Task: estimate the r2SCAN meta-GGA result for rutile SnO2 (space group P42/mnm) (temperature: 600, doping: 20).
Answer: conductivity mass with 10²⁰ electrons per cm³ at 600 K 0.27 mₑ, complexity factor with 10²⁰ electrons per cm³ at 600 K 0.8, peak power factor with electrons at 600 K for 10 fs along the best axis 6.1 μW/(cm K²), conductivity mass with 10²⁰ holes per cm³ at 600 K 1.81 mₑ, complexity factor with 10²⁰ holes per cm³ at 600 K 0.8 and peak power factor with holes at 600 K for 10 fs along the best axis 14.3 μW/(cm K²)

Task: estimate the r2SCAN with spin-orbit coupling result for Sr2CaMgSn2 (space group P-4m2) (temperature: 600, doping: 20).
Answer: conductivity mass with 10²⁰ electrons per cm³ at 600 K 0.70 mₑ, peak power factor with electrons at 600 K for 10 fs 32.7 μW/(cm K²), peak power factor with electrons at 600 K for 10 fs along the best axis 34.5 μW/(cm K²), conductivity mass with 10²⁰ holes per cm³ at 600 K 0.74 mₑ, peak power factor with holes at 600 K for 10 fs 14.7 μW/(cm K²) and peak power factor with holes at 600 K for 10 fs along the best axis 21.8 μW/(cm K²)

Task: estimate the r2SCAN meta-GGA result for LiMgP (space group P4/nmm) (temperature: 600, doping: 20).
Answer: conductivity mass with 10²⁰ electrons per cm³ at 600 K 0.59 mₑ, complexity factor with 10²⁰ electrons per cm³ at 600 K 3.4, peak power factor with electrons at 600 K for 10 fs along the best axis 50.9 μW/(cm K²), conductivity mass with 10²⁰ holes per cm³ at 600 K 0.74 mₑ, complexity factor with 10²⁰ holes per cm³ at 600 K 5.3 and peak power factor with holes at 600 K for 10 fs along the best axis 63.6 μW/(cm K²)

Q: What does r2SCAN meta-GGA give for BaSn₂As₂ (space group R3̄m) (temperature: 600, doping: 20)?
A: The conductivity mass with 10²⁰ electrons per cm³ at 600 K is 0.33 mₑ, the complexity factor with 10²⁰ electrons per cm³ at 600 K is 2.7, the peak power factor with electrons at 600 K for 10 fs along the best axis is 29.3 μW/(cm K²), the ratio of the best axis's peak power factor with electrons at 600 K to the worst axis's at that doping is 2.0, the complexity factor with 10²⁰ holes per cm³ at 600 K is 2.2 and the ratio of the best axis's peak power factor with holes at 600 K to the worst axis's at that doping is 1.8.

Task: estimate the r2SCAN meta-GGA result for InGeTe (space group P3̄m1) (temperature: 600, doping: 20).
Answer: conductivity mass with 10²⁰ electrons per cm³ at 600 K 0.17 mₑ, complexity factor with 10²⁰ electrons per cm³ at 600 K 1.7, peak power factor with electrons at 600 K for 10 fs along the best axis 11.5 μW/(cm K²), conductivity mass with 10²⁰ holes per cm³ at 600 K 0.34 mₑ, complexity factor with 10²⁰ holes per cm³ at 600 K 1.2 and peak power factor with holes at 600 K for 10 fs along the best axis 18.9 μW/(cm K²)